r2SCAN+rVV10 run on K4Ge(P2S6)2 [#15] finished: formation energy per atom = -0.79 eV/atom
r2SCAN meta-GGA run on RaAu2Si2 [I4/mmm] finished: formation energy per atom = -0.34 eV/atom
GGA-PBE run on KPd3O6 [#20] finished: formation energy per atom = -0.36 eV/atom
r2SCAN+rVV10 run on TlYTe2 [#166] finished: formation energy per atom = -1.24 eV/atom
GGA-PBE run on rutile tin dioxide, started as Pnnm finished: formation energy per atom = -1.64 eV/atom [lab value: formation enthalpy = -580.7 kJ/mol (tetragonal, 298 K)]
r2SCAN meta-GGA run on TiNbCN [#109] finished: formation energy per atom = -1.26 eV/atom
r2SCAN meta-GGA run on Ba2AgCuO4 [I4/mmm] finished: formation energy per atom = -1.73 eV/atom
HSE06+D3 run on MoTeSe [#186] finished: formation energy per atom = -0.53 eV/atom
r2SCAN meta-GGA run on K2Cd2MnS4 [#15] finished: formation energy per atom = -1.10 eV/atom
SevenNet-l3i5 (machine-learned potential) run on CuAl5 [P4/mmm] finished: formation energy per atom = -0.06 eV/atom
r2SCAN meta-GGA run on rock-salt niobium carbide [#225] finished: formation energy per atom = -0.69 eV/atom [lab value: formation enthalpy = -134.9 kJ/mol (298 K)]
GGA-PBE run on NaMnO4 (sodium permanganate) [#63] finished: formation energy per atom = -1.49 eV/atom
r2SCAN+rVV10 run on TlSc2F7 [Cmmm] finished: formation energy per atom = -3.85 eV/atom
SevenNet-l3i5 (machine-learned potential) run on Mg3Al2O6 [R3m] finished: formation energy per atom = -2.74 eV/atom
GGA-PBE run on La3Sn5 [#63] finished: formation energy per atom = -0.73 eV/atom
r2SCAN+rVV10 run on GaNbO4 (gallium niobate) [#12] finished: formation energy per atom = -2.60 eV/atom
r2SCAN+rVV10 run on Sc(SCN)S [#59] finished: formation energy per atom = -0.94 eV/atom
r2SCAN+D4 run on W3MoSe4S4 [#187] finished: formation energy per atom = -0.79 eV/atom
r2SCAN meta-GGA run on Al4(PO4)3(OH)3 [#15] finished: formation energy per atom = -2.60 eV/atom
r2SCAN+D4 run on HgNbVO6 [#12] finished: formation energy per atom = -2.22 eV/atom
GGA-PBE run on K6O(O2)2 [#12] finished: formation energy per atom = -1.03 eV/atom
r2SCAN+rVV10 run on Tl7Sm6GaSe14 [R-3] finished: formation energy per atom = -1.42 eV/atom
GGA-PBEsol run on TiAl2Ru3 [#123] finished: formation energy per atom = -0.69 eV/atom
r2SCAN+rVV10 run on TlBiZr2Cl4 [P-6m2] finished: formation energy per atom = -1.38 eV/atom
GGA-PBE run on TaMo3 [#123] finished: formation energy per atom = -0.12 eV/atom
r2SCAN meta-GGA run on CdTh(PO4)2 [#2] finished: formation energy per atom = -2.79 eV/atom
r2SCAN meta-GGA run on α′-Ag3In [#221] finished: formation energy per atom = -0.04 eV/atom
r2SCAN meta-GGA run on Cs2Te [Pnma] finished: formation energy per atom = -1.24 eV/atom [lab value: formation enthalpy = -1.2486 eV/atom (solution calorimetry)]
GGA-PBE run on ε-NbN [P63/mmc] finished: formation energy per atom = -1.13 eV/atom [lab value: NbN (phase not stated): formation enthalpy = -59 kcal/mol (298 K)]
r2SCAN meta-GGA run on YScSi2 [#38] finished: formation energy per atom = -0.85 eV/atom
r2SCAN+rVV10 run on BiCuOSe [P4/nmm] finished: formation energy per atom = -0.77 eV/atom
HSEsol run on Zn3Al2Te6 [#5] finished: formation energy per atom = -0.57 eV/atom